Computed values

Formula & Symmetry & Case & Method & Remark & Result \\
\hline
Np$_{3}$O$_{8}$F$_{2}$ & P-1 & - & r²SCAN+rVV10 & - & effective density of states in the valence band at 300 K 5.9e+21 cm⁻³; ΔE to next VB (same spin) 0.05 eV; energy distance to the opposite-spin VBM 0.01 eV \\
Sr2SiS4 & P21/m & electrons & HSE06 + SOC & - & Seebeck coefficient at 300 K and a carrier concentration of 1e+18 cm⁻³ -484 μV K⁻¹; Seebeck coefficient at 300 K and a carrier concentration of 1e+19 cm⁻³ -288 μV K⁻¹; Seebeck coefficient at 300 K and a carrier concentration of 1e+20 cm⁻³ -115 μV K⁻¹; Seebeck coefficient at 300 K and a carrier concentration of 1e+21 cm⁻³ -33 μV K⁻¹ \\
(210)-oriented ordered Mg$_{0.75}$Hg$_{0.25}$Te surface & P-43m & terminated by half a layer of Mg, with half a layer of Te, Mg (out of MgHg) and 2 Te beneath and, on the other side, terminated by Hg (out of MgHg), with half a layer of Te, half a layer of Mg and 2 Te beneath & r²SCAN+rVV10 & - & surface energy averaged over both terminations 0.44 J/m^2; occupied surface-state level above the bulk VBM 0.22 eV; mean direction-averaged surface stress (tensile positive) 0.1 N/m \\
YLiCl$_{4}$ & C2/m & uniaxial [010] strain of +1% & rVV10 & without LO-TO splitting & highest optical phonon frequency at Γ 300 cm-1 \\
MoW$_{2}$Te$_{2}$Se$_{4}$ & P3m1 & - & r²SCAN+rVV10 & - & Te 5p electron count per atom (filled states) 4.0; band center ε_5p − E$_{VBM}$ of occupied Te states -3.19 eV; Se 4p electron count per atom (filled states) 4.3; band center ε_4p − E$_{VBM}$ of occupied Se states -3.93 eV \\
Ga$_{2}$IrSc & Cmcm & uniaxial strain ∥ [010]: +3%, transverse dimensions constant & r2SCAN & - & lowest zone-center optical phonon frequency (negative if imaginary) 65.53 cm-1 \\
2H-WTe$_{2}$ & - & +2.4% biaxial strain in (0001), no Poisson relaxation & LDA & without LO-TO splitting & highest optical phonon frequency at Γ 240 cm-1 \\
1L BiOBr in contact with Bi(0001) & - & - & r²SCAN+rVV10 & - & W$_{ad}$ (unrelaxed) 0.272 J/m^2; interfacial spacing 3.097 Å; contact work function 4.064 eV; VL shift on addition of the two-dimensional layer 0.435 eV \\
AlGa$_{7}$Te$_{3}$Se$_{5}$ & P3m1 & -0.75% biaxial strain parallel to (0001) & rev-vdW-DF2 & - & volume per atom 26.8 Å^3/atom \\
AuRhTe2 & R-3m & - & r²SCAN+rVV10 & - & interband part of Im ε(ω) at a photon energy of 3 eV 11; interband part of Im ε(ω) at a photon energy of 5 eV 9.1 \\
SmCsSiS$_{4}$ & P2$_{1}$2$_{1}$2$_{1}$ & - & HSE06 & 4f levels left out & calculated E$_{g}$^dir 3.84 eV \\
HfO$_{2}$(001) (tetragonal zirconia structure) covered by Pt$_{3}$Sn(111) & - & - & r²SCAN+rVV10 & this method failed a lab check: a work of adhesion's change between two substrates & ideal work of separation 0.83 J/m^2; work of adhesion (capped at twice the metal surface energy) 0.83 J/m^2; equilibrium contact angle 121 ° \\
Mo$_{5}$Nb$_{2}$Ta & I4/mmm & - & r2SCAN & - & shortest Mo–Mo bond length 2.76 Å; d$_{NN}$(Ta–Mo) 2.76 Å; d$_{NN}$(Nb–Mo) 2.77 Å \\
RhPdCuIn & F-43m & Ag substituting for Rh, 1 in 8 & N12 & doubtful & ΔE$_{sub}$ 0.68 eV \\
Rh3PdSn2 & Pmc21 & - & r2SCAN & - & DOS at E$_{F}$ with SOC 0.50 per eV per atom \\
MgNb2O4 & Pnnm & - & TASK & - & calculated TASK band gap indirectness (E$_{dir}$ − E$_{g}$) 0.00 eV \\